DFT results

According to r2SCAN+rVV10, Li2AgAsS4 (I-4) has a total spin moment of 0.00 μB per formula unit.
According to DFT (r2SCAN), MgGa (I41/a) has a net moment per formula unit of 0.00 μB.
According to DFT (r2SCAN), rhombohedral Li3LaC3N6 (No. 161) has a total magnetic moment of 0.00 μB/formula unit.
According to r2SCANh, triclinic Mg8Nb7O28P (No. 1) has a magnetic moment of 0.00 μB/formula unit.
At the optB88-vdW level, orthorhombic chromium tetraphosphide (No. 71) (remark: another spin order may be lower) shows a magnetic moment of 1.61 μB per formula unit.
At the PBEsol+SOC level, Mn4HgGaC2 (P-6m2) (remark: another spin order may be lower) shows a magnetic moment of 8.41 μB per formula unit.
According to r2SCAN+rVV10, 321 phase Nb3CAs2 has a total spin moment of 0.00 μB per formula unit.
At the r2SCAN+rVV10 level, monoclinic Fe3Si4 (No. 12) (remark: other calculations of this phase find no net moment) shows a total magnetic moment of 5.18 μB per formula unit.
According to MS1, tetragonal Al3RuCo4 (No. 99) (remark: another spin order may be lower) has a total magnetic moment of 5.96 μB/formula unit.
At the DFT (r2SCAN) level, monoclinic Fe2SbTe3 (No. 4) shows a magnetic moment per formula unit of 0.00 μB.
At the DFT (r2SCAN) level, monoclinic Mo4La2PbO16 (No. 5) shows a total spin moment per formula unit of 0.00 μB.
According to DFT (r2SCAN), hexagonal IrCo3Nb2 (No. 194) has a magnetic moment of 0.00 μB per formula unit.
According to r2SCANh, orthorhombic Hf2HgCaO6 (No. 31) has a total spin moment of 0.00 μB per formula unit.
According to HSEsol, tetragonal Cd7SrRb24I40 (No. 119) has a total spin moment of 0.00 μB per formula unit.
According to DFT (r2SCAN), hexagonal ZnYbLi4 (No. 187) has a net moment per formula unit of 0.00 μB.
At the DFT (r2SCAN) level, monoclinic Ca5Rb22O16 (No. 6) shows a magnetic moment per formula unit of 0.00 μB.
According to r2SCAN+rVV10, defect chalcopyrite zinc gallium selenide (No. 82) has a total magnetic moment of 0.00 μB/formula unit.
According to hybrid DFT (HSE06), karrooite (MgTi2O5) (Cmcm) has a magnetic moment of 0.00 μB/formula unit.
At the PBE+U level, orthorhombic CoNa5O4 (No. 31) shows a total magnetic moment of 0.00 μB per formula unit.
At the DFT (LDA) level, SrAuNi4 (P-6m2) (remark: another spin order may be lower) shows a total magnetic moment of 1.41 μB/formula unit.
According to PBEsol+U, rhombohedral SnMnTl4F12 (No. 166) (remark: another spin order may be lower) has a total spin moment of 3.00 μB/formula unit.
At the DFT (r2SCAN) level, trigonal CoTa4C2 (No. 164) shows a net moment per formula unit of 0.00 μB.
At the DFT (r2SCAN) level, monoclinic CuNi5Nb2 (No. 6) shows a net moment per formula unit of 0.00 μB.
At the r2SCAN+U level, monoclinic FeLaPbBaO6 (No. 7) shows a total magnetic moment per formula unit of 0.00 Bohr magnetons.